With LDA, we obtain for Ca4Se3O (Pm-3m) a transverse elastic wave velocity in the polycrystal of 3.306 km s⁻¹ and a ΘD (elastic) of 389.0 K.

With PBEsol, we obtain for Ga1 N4 Sc2 Y1 (Cmmm) a transverse elastic wave velocity in the polycrystal of 4.542 km s⁻¹ and a ΘD (elastic) of 664.5 K.

With PBEsol, we obtain for C2 Si1 Ti1 (P-4m2) (-3% equibiaxial strain in (110)) a transverse elastic wave velocity in the polycrystal of 4.254 km s⁻¹ and a ΘD (elastic) of 635.6 K.

Calculations on Li1 Na1 S1 (F-43m) with PET-OMAD-S (machine-learned potential) yield a transverse elastic wave velocity in the polycrystal of 2.556 km s⁻¹ and a ΘD (elastic) of 319.7 K.

Calculations on GeSiC2 (R3m) (-2.4% biaxial strain in the (11-20) plane) with PBEsol yield a transverse elastic wave velocity in the polycrystal of 5.766 km s⁻¹ and a ΘD (elastic) of 851.0 K.

With PBEsol, we obtain for ordered Sc0.5In0.5N (P-4m2) (+1% equibiaxial strain in (001)) a transverse elastic wave velocity in the polycrystal of 2.901 km s⁻¹ and a ΘD (elastic) of 395.6 K.

With PET-OMAD-S (machine-learned potential), we obtain for ordered Ba0.75Sr0.25F2 (Pm-3m) a transverse elastic wave velocity in the polycrystal of 2.224 km s⁻¹ and a ΘD (elastic) of 280.1 K.

Calculations on Mg1 Pb1 S2 (P4/mmm) with PBEsol yield a transverse elastic wave velocity in the polycrystal of 2.603 km s⁻¹ and a ΘD (elastic) of 306.3 K.

Calculations on AlInP2 (P-4m2) with PBE yield a transverse elastic wave velocity in the polycrystal of 3.259 km s⁻¹ and a ΘD (elastic) of 377.4 K.

Calculations on Mo3 Nb1 (Fm-3m) with PET-OMAD-S (machine-learned potential) yield a transverse elastic wave velocity in the polycrystal of 2.857 km s⁻¹ and a ΘD (elastic) of 380.9 K.

With PBEsol, we obtain for CuAu-type In0.5Ga0.5P (-1.5% equibiaxial strain in (001)) a transverse elastic wave velocity in the polycrystal of 2.965 km s⁻¹ and a ΘD (elastic) of 350.1 K.

With PET-OMAD-S (machine-learned potential), we obtain for MoW3 (Fm-3m) a transverse elastic wave velocity in the polycrystal of 2.560 km s⁻¹ and a ΘD (elastic) of 341.7 K.

Calculations on In1 Na1 O2 (R-3m) (uniaxial [0001] strain of -1.5%) with PBEsol yield a transverse elastic wave velocity in the polycrystal of 3.271 km s⁻¹ and a ΘD (elastic) of 468.7 K.

With PBEsol, we obtain for zinc-blende GaSb (F-43m) (uniaxial [111] strain of +0.75%) a transverse elastic wave velocity in the polycrystal of 2.354 km s⁻¹ and a ΘD (elastic) of 254.4 K. Experimentally, unstrained GaSb (F-43m) has a transverse speed of sound of 2.52 km/s and a Debye temperature of 265 K (bulk value).

With PBEsol, we obtain for Al1 B2 N2 P1 (I-4m2) a transverse elastic wave velocity in the polycrystal of 7.197 km s⁻¹ and a ΘD (elastic) of 1124 K.

Calculations on AlGaF6 (R-3) with PET-OMAD-S (machine-learned potential) yield a transverse elastic wave velocity in the polycrystal of 3.646 km s⁻¹ and a ΘD (elastic) of 522.9 K.